Calculated properties

Crystal & Space group & Theory & CIELAB lightness L* & CIELAB a* (+ red, − green) & Yellowness (b*) & CIELAB chroma C* \\
\hline
Y$_{3}$Mg$_{3}$PtGa$_{2}$ & P$\bar{6}$2m, No. 189 & r²SCAN & 82 & -6 & 7 & 9 \\
Sn$_{2}$BiAs & R$\bar{3}$m, No. 166 & r2SCAN+rVV10 & 94 & 0.00 & 1 & 1 \\
Zr9Mo4S & P63/mmc & r²SCAN & 81 & 0.00 & 2 & 2 \\
ZnGa$_{3}$ & Pm$\bar{3}$m, No. 221 & r²SCAN & 97 & 0.00 & 0.00 & 0.00 \\
Pb$_{2}$P$_{3}$O$_{10}$ & Cm, No. 8 & r²SCAN & 32 & 2 & -2 & 3 \\
NbPdCu & I4mm, No. 107 & r²SCAN & 83 & 2 & 8 & 9 \\
LiPd$_{3}$Ga & Cmcm, No. 63 & r²SCAN & 79 & 3 & 4 & 5 \\
Ti$_{3}$Al & Pm$\bar{3}$n, No. 223 & r²SCAN & 81 & 2 & 5 & 6 \\
Ni$_{5}$PdSbTe$_{2}$ & I4mm, No. 107 & r²SCAN & 76 & 5 & 12 & 13 \\
Y5RhPt2 & Pbam & r²SCAN & 77 & -3 & 19 & 19 \\
VMoIrSi & F-43m & r²SCAN & 83 & -2 & 1 & 2 \\
Rb2Mg5Pb3 & I4/mmm & r²SCAN & 80 & -3 & 0.00 & 3 \\
YCu5Au7 & Imm2 & r²SCAN & 82 & 5 & 8 & 9 \\
EuTiN$_{2}$ & Pmmn, No. 59 & r²SCAN & 58 & -3 & -7 & 7 \\
Ni$_{3}$Te$_{2}$ & P2$_{1}$/m, No. 11 & r²SCAN & 73 & 6 & 9 & 11 \\
LaMgBi2 & P4/mmm & r2SCAN+rVV10 & 75 & 6 & 0.00 & 6 \\
Sr$_{3}$Y$_{4}$S$_{8}$ & C2/m, No. 12 & r2SCAN+rVV10 & 33 & -2 & -15 & 15 \\
BaNi$_{4}$As$_{2}$ & R$\bar{3}$m, No. 166 & r²SCAN & 74 & 5 & 6 & 8 \\
Ca$_{3}$Pd$_{3}$Ga$_{8}$ & Immm, No. 71 & r²SCAN & 81 & -1 & 3 & 3 \\
ScAuSi & P-62m & r²SCAN & 75 & -2 & 2 & 3 \\
BaPdPt$_{2}$Si$_{2}$ & P$\bar{3}$m1, No. 164 & r²SCAN & 80 & -3 & 18 & 19 \\
Ba$_{2}$AgAu$_{3}$Sn$_{4}$ & P$\bar{4}$m2, No. 115 & r²SCAN & 74 & 2 & -2 & 3 \\
Th$_{3}$AuC & Cmcm, No. 63 & r²SCAN & 82 & 3 & 4 & 5 \\
BaRh & Cmcm, No. 63 & r²SCAN & 75 & 1 & -1 & 1 \\